First-principles data

Calculations on Ni2PtZn [I-4m2, #119] with DFT-r2SCAN yield an average imaginary part of the interband relative permittivity (800–2500 nm) of 39.

Calculations on Ti6Ga2N [P4/mmm, #123] with DFT-r2SCAN (remark: has imaginary modes) yield a lowest phonon frequency ω_min (imaginary shown as negative) of -72 cm⁻¹ and a phonon cut-off frequency ν_max of 645 cm⁻¹.

With DFT-r2SCAN, we obtain for TaRhP [Pnma] an elastic constant C11 of 308 GPa, an elastic constant C12 of 242 GPa, an elastic constant C13 of 194 GPa, an elastic constant C22 of 343 GPa, an elastic constant C23 of 200 GPa and an elastic constant C33 of 415 GPa.

With DFT-r2SCAN, we obtain for a BaMgMo3O8(10-10) slab [P63mc, #186] a surface energy of 1.00 J/m^2.

With DFT-r2SCAN, we obtain for MnRh2Zn [P4/mmm, #123] a largest magnetic moment from the spin density integrated over an atomic sphere of 3.76 Bohr magnetons.

With DFT-r2SCAN, we obtain for Sr2RhPtGa4 [Amm2, #38] a principal EFG component Vzz at the Rh site of 7.17 ×10²¹ V/m² and a (Vxx − Vyy)/Vzz at the Rh site of 0.09.

Calculations on a Cu2InGaTe2Se2(110) slab [C2, #5] (Te-terminated, with Ga beneath, from the bulk band edges) with DFT-HSE06 yield a surface ionization potential (IP) of 5.28 eV.

With r2SCAN with spin–orbit coupling, we obtain for electrons in Hg2CdS3 [Cc] (remark: The undoped crystal's own electrons and holes change the coefficient by 10 μV/K or more up to 10¹⁸ per cm³ at 600 K and up to 10¹⁸ at 900 K, and the second set's often at heavier doping and lower temperature too. Those values hang on the gap, and on giving electrons and holes the same relaxation time. r2SCAN usually makes a gap too narrow. HSE06 gives these bands a gap of 0.94 eV) a maximum PF/τ at 900 K with a Seebeck coefficient of at least 100 μV/K in magnitude of 4.7 ×10¹⁰ W/(m K² s).

With DFT-r2SCAN, we obtain for Sr2Pd3O8 [R-3m, #166] a mh (∥ ab) of 4.2 m0 and a hole mass parallel to the c-axis of 1.6 m0.

Calculations on zircon LuVO4 with Boltzmann equation in r2SCAN yield a wave-like tunneling fraction of the lattice thermal conductivity at 300 K from the Boltzmann transport equation with r2SCAN of 4.99 %, a r2SCAN Boltzmann-transport lattice thermal conductivity anisotropy (highest/lowest direction) at 300 K of 1.21, a r2SCAN BTE phonon thermal conductivity κph in the direction of poorest heat conduction at 300 K of 6.44 W/(m·K), a mean fractional phonon linewidth at T = 300 K from r²SCAN Boltzmann transport calculations of 2.30 % and a directionally averaged lattice contribution to the thermal conductivity at 300 K (DFT, r2SCAN) of 6.88 W/(m·K). Measurements on LuVO4 (I41/amd) find a thermal conductivity of 7.96 W/(m K) (zircon type, along a).

Calculations on YZr3N4 [Cmmm] with the RPA on the bulk modulus (on r2SCAN's orbitals) yield a RPA bulk modulus of 241 GPa.

Calculations on DyIr3B2 [P6/mmm, #191] with DFT-r2SCAN yield a per-atom electron population of the occupied Dy(5d) states of 2.1, a Dy 5d-band center vs. EF (occupied states) of -3.35 eV, a per-atom electron population of the occupied Ir(5d) states of 7.8, an Ir 5d-band center vs. EF (occupied states) of -3.75 eV, a per-atom electron population of the occupied B(2p) states of 2.5 and a B 2p-band center vs. EF (occupied states) of -5.11 eV.

Calculations on NaLiMn2Br6 [R3, #146] with r2SCAN+U+rVV10 yield a m*_DOS (electrons) of 2.9 m0, an effective density of states for electrons at T = 300 K of 1.3e+20 cm^-3, a gap to the next-higher conduction band in the same spin channel of 0.28 eV, a ΔE from CBM to opposite-spin CBM of 0.02 eV, a hole mass of 3.5 m0 and a density-of-states mass md* for holes of 7.1 m0.

Calculations on LiSbO3 [Pnna, #52] with DFT-r2SCAN yield a ΔHf of -1.85 eV atom⁻¹.

Calculations on alpha-FeSO4 [Cmcm] with r2SCAN+U yield a net magnetization of 0.00 μ_B/atom.

With DFT-r2SCAN, we obtain for Ni14CuGa [Amm2, #38] a N(EF) of 1.07 per eV per atom.

Calculations on Ti2HfC [P63/mmc, #194] with DFT-HSE06 yield a ΔHf of -0.53 eV atom⁻¹.

With r2SCAN with spin–orbit coupling, we obtain for ZnSn2O5 [Cmcm, #63] a SOC-induced valence-band spin splitting of 0.00 meV, a spin-splitting coefficient αVB of 0.00 eV Å, a conduction-band spin splitting of 0.00 meV and a conduction-band spin-splitting coefficient α of 0.00 eV Å.

With MACE-MPA-0 (machine-learned potential), we obtain for TiCu2Al [Fm-3m, #225] ((111) plane strained biaxially by -2.4%) a strain energy Es of 17.06 meV per atom and an average of the two in-plane principal stresses (tension taken as positive) of -8.603 GPa.

With DFT-r2SCAN, we obtain for Nb5Mo3 [P4/mmm, #123] a bulk modulus B of 208 GPa.

With r2SCAN with spin–orbit coupling, we obtain for C4H12N10O8 [P-1] a SOC-corrected r2SCAN band gap of 1.80 eV.

Calculations on electrons as charge carriers in BaGa4O7 [P63/m, #176] with HSE06 with spin–orbit coupling yield a peak τ-scaled power factor σS²/τ at 300 K of 2.3 ×10¹⁰ W/(m K² s) and a peak τ-scaled power factor σS²/τ at 900 K of 12 ×10¹⁰ W/(m K² s).

Calculations on Nb2Cu2Be15 [R-3m, #166] with DFT-r2SCAN yield a net magnetization of 0.00 μ_B/atom.

Calculations on amorphous Zn54Ge20Sn18In8 oxide with DFT-r2SCAN (remark: a learned potential made the glass) yield a low-frequency dielectric constant of 13.191.